Simulation summary

Sc₂MoC₂Se [P3̄m1] was studied in r2SCAN meta-GGA, where its unit-cell volume equals 82.14 Å³ and its number of formula units Z equals 1. Within DFT (PBEsol), TiVO₄ [Pc] is found to have a volume of the conventional unit cell of 120.7 Å³ and a number of formula units Z of 2. Within MACE-MPA-0 (machine-learned potential), Y₂InSn₅ [I4/mmm] is found to have a cell volume V (16 atoms) of 417.9 Å³. Within HSE06 hybrid DFT, BaZr(BO3)2 [R-3] is found to have a volume of the conventional unit cell (hexagonal axes) of 395.7 Å³, a number of formula units Z of 3 and a volume per atom of 13.19 Å³. C [P4₃2₁2] was studied in r2SCAN meta-GGA, where its unit cell volume (12 atoms) equals 67.47 Å³. Within r2SCAN meta-GGA, Y₂CoIr₂Ni [C2/m] is found to have a cell volume V of 195.9 Å³ and a number of formula units Z of 2. CaAuAg₃ [I4mm] was studied in DFT (PBEsol), where its unit cell volume (10 atoms) equals 207.7 Å³ and its volume per atom equals 20.77 Å³. AlSc₄Zr [P4/mmm] was studied in rMS-RPBEl, where its volume of the unit cell (Z = 1) equals 139.5 Å³. Within PET-OMat-S (machine-learned potential), Ti₂Ta₂N₃ [I4/mmm] is found to have a unit-cell volume (14 atoms) of 159.1 Å³. Within DFT (PBE), Er₃Y₇FeIn₃ [P6₃/mmc] is found to have a unit cell volume of 786.5 Å³ and a number of formula units Z of 2. Rb2Te5 [C2/m] was studied in PET-OMat-S (machine-learned potential), where its unit-cell volume (Z = 2) equals 582.7 Å³. Mg₂Cd₃Te₅ [Imm2] was studied in DFT (PBE) (remark: doubtful: the cell isn't fully relaxed), where its unit cell volume equals 720.9 Å³, its number of formula units Z equals 2 and its volume per atom equals 36.05 Å³. Within DFT-LDA, Ga₂AlSb₃ [P3m1] is found to have a volume of the unit cell (Z = 1) of 168.8 Å³ and a volume per atom of 28.13 Å³. Within DFT (PBEsol), chalcopyrite CdSiAs₂ is found to have a volume of the conventional unit cell (Z = 4) of 378.4 Å³. Within r²SCAN+rVV10, Se [C222₁] is found to have a unit cell volume of 233.7 Å³, a number of atoms in the cell of 8 and a volume per atom of 29.21 Å³. LiEuBS3 [Pnma] was studied in r2SCAN meta-GGA, where its unit cell volume equals 463.7 Å³, its number of formula units Z equals 4 and its volume per atom equals 19.32 Å³.